Computed values

Within Boltzmann equation in PET-MAD, on a structure that the potential relaxed and DFT didn't, Be2Li2AsP [P4/nmm, #129] (temperature: 300) is found to have an average κ_L at 300 K (MLIP, BTE) of 6.24 W/(m K), a lattice thermal conductivity along the most conductive direction at 300 K from the Boltzmann transport equation with a machine-learned potential of 8.14 W/(m K), a lattice thermal conductivity along the least conductive direction at 300 K (BTE, machine-learned potential) of 2.45 W/(m K), a κ_L,max/κ_L,min at 300 K (MLIP, BTE) of 3.32, a κ_L,avg (300 K, isotopically pure, BTE, MLIP) of 6.30 W/(m K) and an average phonon broadening relative to mode frequency at 300 K from the BTE with a machine-learning force field of 2.6 %.
Within Boltzmann equation in PET-MAD (on a structure that the potential relaxed and DFT didn't), zinc cyanamide [Cmc21, #36] (temperature: 300) is found to have an average κ_L at 300 K (MLIP, BTE) of 9.60 W/(m K), a lattice thermal conductivity along the most conductive direction at 300 K from the Boltzmann transport equation with a machine-learned potential of 11.50 W/(m K), a lattice thermal conductivity along the least conductive direction at 300 K (BTE, machine-learned potential) of 7.50 W/(m K), a κ_L,max/κ_L,min at 300 K (MLIP, BTE) of 1.53, a κ_L,avg (300 K, isotopically pure, BTE, MLIP) of 9.80 W/(m K) and an average phonon broadening relative to mode frequency at 300 K from the BTE with a machine-learning force field of 2.7 %.
CdSrNa2Sb2 [Pmc21, #26] (temperature: 300) was studied in Boltzmann equation in PET-OMat, on a structure that the potential relaxed and DFT didn't, where its average κ_L at 300 K (MLIP, BTE) equals 0.52 W/(m K), its lattice thermal conductivity along the most conductive direction at 300 K from the Boltzmann transport equation with a machine-learned potential equals 0.62 W/(m K), its lattice thermal conductivity along the least conductive direction at 300 K (BTE, machine-learned potential) equals 0.39 W/(m K), its κ_L,max/κ_L,min at 300 K (MLIP, BTE) equals 1.61, its κ_L,avg (300 K, isotopically pure, BTE, MLIP) equals 0.52 W/(m K) and its average phonon broadening relative to mode frequency at 300 K from the BTE with a machine-learning force field equals 5.0 %.
Within Boltzmann equation in PET-MAD, on a structure that the potential relaxed and DFT didn't, Na4Be4AsP3 [P-6m2] (temperature: 300) is found to have an average κ_L at 300 K (MLIP, BTE) of 13.41 W/(m K), a lattice thermal conductivity along the most conductive direction at 300 K from the Boltzmann transport equation with a machine-learned potential of 18.97 W/(m K), a lattice thermal conductivity along the least conductive direction at 300 K (BTE, machine-learned potential) of 2.27 W/(m K), a κ_L,max/κ_L,min at 300 K (MLIP, BTE) of 8.34, a κ_L,avg (300 K, isotopically pure, BTE, MLIP) of 13.41 W/(m K) and an average phonon broadening relative to mode frequency at 300 K from the BTE with a machine-learning force field of 1.0 %.
ScAuBeS3 [R-3m, #166] (temperature: 300) was studied in Boltzmann equation in PET-OMAD, on a structure that the potential relaxed and DFT didn't, where its average κ_L at 300 K (MLIP, BTE) equals 6.56 W/(m K), its κ_L,avg (300 K, isotopically pure, BTE, MLIP) equals 6.63 W/(m K), its average phonon broadening relative to mode frequency at 300 K from the BTE with a machine-learning force field equals 3.0 %, its proportion of lattice thermal conductivity due to interband phonon tunnelling at 300 K (Boltzmann transport, machine-learned interatomic potential) equals 3 %, its fractional four-phonon scattering rate Γ_4/Γ_tot of heat-carrying phonons at 300 K from the Boltzmann transport equation (BTE) using an ML interatomic potential equals 9 % and its phonon mean free path at 50% cumulative lattice thermal conductivity at 300 K (BTE, machine-learning potential) equals 21.3 nm.
Within Boltzmann equation in PET-MAD, on a structure that the potential relaxed and DFT didn't, Cs3GaS3 [C2/m] (temperature: 300) is found to have an average κ_L at 300 K (MLIP, BTE) of 0.59 W/(m K), a lattice thermal conductivity along the most conductive direction at 300 K from the Boltzmann transport equation with a machine-learned potential of 0.70 W/(m K), a lattice thermal conductivity along the least conductive direction at 300 K (BTE, machine-learned potential) of 0.48 W/(m K), a κ_L,max/κ_L,min at 300 K (MLIP, BTE) of 1.47, a κ_L,avg (300 K, isotopically pure, BTE, MLIP) of 0.59 W/(m K) and an average phonon broadening relative to mode frequency at 300 K from the BTE with a machine-learning force field of 5.4 %.
Within Boltzmann equation in PET-MAD (on a structure that the potential relaxed and DFT didn't), sodium metasilicate [Cmc21, #36] (temperature: 300) is found to have an average κ_L at 300 K (MLIP, BTE) of 5.30 W/(m K), a lattice thermal conductivity along the most conductive direction at 300 K from the Boltzmann transport equation with a machine-learned potential of 7.20 W/(m K), a lattice thermal conductivity along the least conductive direction at 300 K (BTE, machine-learned potential) of 3.90 W/(m K), a κ_L,max/κ_L,min at 300 K (MLIP, BTE) of 1.84, a κ_L,avg (300 K, isotopically pure, BTE, MLIP) of 5.30 W/(m K) and an average phonon broadening relative to mode frequency at 300 K from the BTE with a machine-learning force field of 2.9 %.
Tm2UO6 [P321] (temperature: 300) was studied in Boltzmann equation in PET-OMat, on a structure that the potential relaxed and DFT didn't, where its average κ_L at 300 K (MLIP, BTE) equals 3.64 W/(m K), its lattice thermal conductivity along the most conductive direction at 300 K from the Boltzmann transport equation with a machine-learned potential equals 3.94 W/(m K), its lattice thermal conductivity along the least conductive direction at 300 K (BTE, machine-learned potential) equals 3.48 W/(m K), its κ_L,max/κ_L,min at 300 K (MLIP, BTE) equals 1.13, its κ_L,avg (300 K, isotopically pure, BTE, MLIP) equals 3.66 W/(m K) and its average phonon broadening relative to mode frequency at 300 K from the BTE with a machine-learning force field equals 2.0 %.
strontium fluoroiodide [P4/nmm, #129] (temperature: 300) was studied in Boltzmann equation in PET-MAD, on a structure that the potential relaxed and DFT didn't, where its average κ_L at 300 K (MLIP, BTE) equals 2.24 W/(m K), its lattice thermal conductivity along the most conductive direction at 300 K from the Boltzmann transport equation with a machine-learned potential equals 3.07 W/(m K), its lattice thermal conductivity along the least conductive direction at 300 K (BTE, machine-learned potential) equals 0.58 W/(m K), its κ_L,max/κ_L,min at 300 K (MLIP, BTE) equals 5.33, its κ_L,avg (300 K, isotopically pure, BTE, MLIP) equals 2.24 W/(m K) and its average phonon broadening relative to mode frequency at 300 K from the BTE with a machine-learning force field equals 3.1 %.
Within Boltzmann equation in PET-MAD, on a structure that the potential relaxed and DFT didn't, Cs2NiSb2 [Cmcm] (temperature: 300) is found to have an average κ_L at 300 K (MLIP, BTE) of 0.64 W/(m K), a lattice thermal conductivity along the most conductive direction at 300 K from the Boltzmann transport equation with a machine-learned potential of 0.91 W/(m K), a lattice thermal conductivity along the least conductive direction at 300 K (BTE, machine-learned potential) of 0.47 W/(m K), a κ_L,max/κ_L,min at 300 K (MLIP, BTE) of 1.94, a κ_L,avg (300 K, isotopically pure, BTE, MLIP) of 0.65 W/(m K) and an average phonon broadening relative to mode frequency at 300 K from the BTE with a machine-learning force field of 4.5 %.
Within Boltzmann equation in PET-MAD, on a structure that the potential relaxed and DFT didn't, Pt3Ca2O8 [R-3m, #166] (temperature: 300) is found to have an average κ_L at 300 K (MLIP, BTE) of 21.79 W/(m K), a lattice thermal conductivity along the most conductive direction at 300 K from the Boltzmann transport equation with a machine-learned potential of 25.95 W/(m K), a lattice thermal conductivity along the least conductive direction at 300 K (BTE, machine-learned potential) of 13.46 W/(m K), a κ_L,max/κ_L,min at 300 K (MLIP, BTE) of 1.93, a κ_L,avg (300 K, isotopically pure, BTE, MLIP) of 22.00 W/(m K) and an average phonon broadening relative to mode frequency at 300 K from the BTE with a machine-learning force field of 0.8 %.
In the lab, ZrO2 (phase not stated) shows a thermal conductivity of 0.0195 W/(cm K) (ceramic, 298 K). ferroelectric orthorhombic zirconia (temperature: 300) was studied in Boltzmann equation in PET-OMAD, on a structure that the potential relaxed and DFT didn't, where its average κ_L at 300 K (MLIP, BTE) equals 8.39 W/(m K), its lattice thermal conductivity along the most conductive direction at 300 K from the Boltzmann transport equation with a machine-learned potential equals 8.72 W/(m K), its lattice thermal conductivity along the least conductive direction at 300 K (BTE, machine-learned potential) equals 7.82 W/(m K), its κ_L,max/κ_L,min at 300 K (MLIP, BTE) equals 1.12, its κ_L,avg (300 K, isotopically pure, BTE, MLIP) equals 8.46 W/(m K) and its average phonon broadening relative to mode frequency at 300 K from the BTE with a machine-learning force field equals 1.9 %.